* Fe4Zr3Ge2Si2 (Immm): r²SCAN closest Fe–Si contact distance 2.37 Å, closest Fe–Ge contact distance 2.43 Å, closest Zr–Ge contact distance 2.78 Å, closest Zr–Si contact distance 2.78 Å
* cubic boracite Mg3B7O13Cl: r2SCAN + spin-orbit coupling VB spin splitting 2 meV, magnitude of the conduction-band spin splitting 0.00 meV
* AgSb (Pmma): mBEEF calculated band-gap energy 0.00 eV
* In3ZnSr (Cmcm): r²SCAN unscreened plasma energy of the conduction electrons 4.89 eV, minimum Drude plasma frequency over polarization directions 3.10 eV, lowest bulk plasmon energy 11.07 eV, −ε1/ε2 at 633 nm 0.11, percentage of solar radiation absorbed by an opaque slab 38 %, visible light transmittance of a 10 nm film 18 %
* Mo2Hg2TeO9 (P21/c): r2SCAN + spin-orbit coupling r2SCAN+SOC band gap 2.27 eV
* Au2PdMg3 (P4/mmm): r²SCAN interband ε2 averaged over 800–2500 nm 30
* ZrTi2O6 (Cm), holes: r2SCAN + spin-orbit coupling Seebeck coefficient α for a doping density of 1e+18/cm³ at 300 K 772 μV/K, Seebeck coefficient α for a doping density of 1e+19/cm³ at 300 K 574 μV/K, Seebeck coefficient α for a doping density of 1e+20/cm³ at 300 K 380 μV/K, Seebeck coefficient α for a doping density of 1e+21/cm³ at 300 K 198 μV/K
* IrNi3La2Sb4 (P-4m2): r²SCAN R at λ = 450 nm 43 %, R at λ = 550 nm 48 %, R at λ = 633 nm 49 %, R at λ = 650 nm 50 %
* Ti5CN4 (R-3m): r²SCAN bulk modulus 290 GPa
* AgCo4Nb (F-43m): r²SCAN magnetic moment at the Nb site -0.62 Bohr magnetons, magnetic moment at the Co site 1.79 Bohr magnetons, magnetic moment at the Ag site -0.05 Bohr magnetons
* RhNaSe2 (R-3m): PET-OMat-S (machine-learned potential) V/N 20.9 Å³ per atom
* GaB3N3As (P3m1): HSE G_VRH 138.7 GPa, Young's modulus (Voigt–Reuss–Hill average) 346.1 GPa, C11 388.3 GPa, C12 162.1 GPa, C13 82.03 GPa, C33 649.6 GPa
* Ta3Ti4HfN8 (R-3m): r²SCAN interband imaginary permittivity ε″ at 3 eV 2.3, interband imaginary permittivity ε″ at 5 eV 4.4
* BeZrSi (P63/mmc), CB electrons: HSE06 + spin-orbit coupling Seebeck coefficient α for a doping density of 1e+18/cm³ at 300 K -14 μV/K, Seebeck coefficient α for a doping density of 1e+19/cm³ at 300 K -15 μV/K, Seebeck coefficient α for a doping density of 1e+20/cm³ at 300 K -19 μV/K, Seebeck coefficient α for a doping density of 1e+21/cm³ at 300 K -28 μV/K
* Cr2NiSe4(40-1) (C2/m), Se-terminated, with Cr, Se and Ni beneath: r²SCAN local magnetic moment of the topmost Cr atoms 2.84 Bohr magnetons, local magnetic moment of the topmost Ni atoms 1.14 Bohr magnetons
* AlAgMg (Pnma): r²SCAN principal EFG component Vzz at the Al site 0.81 ×10²¹ V/m², electric field gradient asymmetry η at the aluminum nucleus 0.92, absolute value of eQV_zz/h at the aluminum nucleus 2.88 MHz, highest ν_NQR(Al) 0.771 MHz